{"formula": "ordered Rb2Te0.5S0.5", "sg": "P4/mmm, tetragonal", "xc": "r²SCAN+rVV10", "electron effective mass in the ab plane [mₑ]": 0.37, "c-axis electron effective mass [mₑ]": 0.32}
{"formula": "Rb2SnAs2S6", "sg": "P-3, trigonal", "xc": "r²SCAN+rVV10 shifted to the HSE06 gap", "calculated offset of the absorption onset above the band gap [eV]": 0.09, "photon energy hν at the 10 per micron onset of direct absorption [eV]": 2.63, "absorption coefficient at 589 nm from direct transitions [per μm]": 3.9, "η_max of an ideal 0.5 μm thick solar cell (direct transitions only) [%]": 24.9}
{"formula": "Ni2Al2Se5", "sg": "P-3m1, trigonal", "case": "sheet, thickness 1 layer", "xc": "r²SCAN+rVV10", "remark": "not the ground state; doubtful", "work function φ [eV]": 3.91}
{"formula": "BaSrHfZrO6", "sg": "F-43m, cubic", "xc": "r2SCAN", "stiffness coefficient c11 [GPa]": 318, "stiffness coefficient c12 [GPa]": 82.4, "stiffness coefficient c44 [GPa]": 88.2}
{"formula": "ZnO", "sg": "P3m1", "xc": "r2SCAN", "lowest optical-branch frequency at the BZ center (negative for an imaginary mode) [1/cm]": 38.05}
{"formula": "CmSiBO5", "sg": "P31", "xc": "r2SCAN", "effective density of states at the valence band edge at room temperature [cm^-3]": 3.6e+20, "energy separation to the next valence band of the same spin [eV]": 0.01, "depth of the opposite-spin valence-band top below the VBM [eV]": 0.04}
{"formula": "PrInO3", "sg": "Pnma", "case": "Cl on O's site, site 4c at 0.45 0.25 0.62, in the growth that favours it most", "xc": "r²SCAN with HSE06 band edges", "midgap formation energy [eV]": 1.69}
{"formula": "Zr2Ti2GeSi", "sg": "P4mm, tetragonal", "xc": "r2SCAN", "stiffness coefficient c11 [GPa]": 187, "stiffness coefficient c12 [GPa]": 129, "stiffness coefficient c13 [GPa]": 68.8, "stiffness coefficient c33 [GPa]": 282, "stiffness coefficient c44 [GPa]": 86.0, "stiffness coefficient c66 [GPa]": 130}
{"formula": "Hf2N2S", "sg": "P-3m1", "case": "holes", "xc": "HSE06 + SOC", "largest ratio of power factor to scattering time at room temperature [×10¹⁰ W/(m K² s)]": 2.8, "largest ratio of power factor to scattering time at 600 K [×10¹⁰ W/(m K² s)]": 8.1, "largest ratio of power factor to scattering time at 900 K [×10¹⁰ W/(m K² s)]": 17}
{"formula": "Hf2As3S", "sg": "P4mm, tetragonal", "xc": "r2SCAN", "calculated band gap [eV]": 0.00}
{"formula": "Mg4Ag3Au2", "sg": "C2/m", "xc": "r2SCAN", "calculated band gap [eV]": 0.00}
{"formula": "V2WMn3", "sg": "P4/mmm, tetragonal", "xc": "r2SCAN", "remark": "may be wrong, to judge by measurements", "magnetic Curie temperature [K]": 2180, "molecular-field ordering temperature [K]": 3210, "paramagnetic Curie temperature θ_p [K]": -5450, "bandwidth of spin-wave excitations [meV]": 928}